Calculated properties

PBEsol predicts that H₃GaNF₃ (#39) (+1.5% biaxial strain in the (010) plane) has an effective mass of electrons of 0.54 mₑ.
r²SCAN predicts that Cs₂LiRuH₆ (#164) has an effective mass of electrons of 8.50 mₑ.
r²SCAN predicts that magnesium diselenite (#60) has an effective mass of electrons of 1.30 mₑ.
r2SCAN+U predicts that LiTl3Cr2Cl9 (P-3m1) has an effective mass of electrons of 0.96 mₑ.
r2SCAN+rVV10 predicts that Nd₄N₂Te₃ (#62) has an effective mass of electrons of 0.92 mₑ.
HLE16 gives Sr₂AuN (#166) an effective mass of electrons of 0.27 mₑ.
r2SCAN+rVV10 predicts that Ba₂FeS₃ (#62) has an effective mass of electrons of 23.00 mₑ.
r²SCAN predicts that ordered BeCd₀.₅Zn₀.₅S₂ (#156) has an effective mass of electrons of 0.34 mₑ.
r²SCAN predicts that Li₃TbEr₂Se₆ (#12) has an effective mass of electrons of 0.44 mₑ.
r2SCAN+rVV10 predicts that PbBi₂Te₂Se₂ (#10) (-1.5% uniaxial strain along [100]) has an effective mass of electrons of 0.25 mₑ.
r2SCAN+U gives K3Cr(AsO4)2 (P-3m1) an effective mass of electrons of 2.40 mₑ.
LDA gives Hf₂SnSSe₅ (#156) (remark: doubtful: the gap is so narrow that the bands may be inverted) an effective mass of electrons of 0.41 mₑ.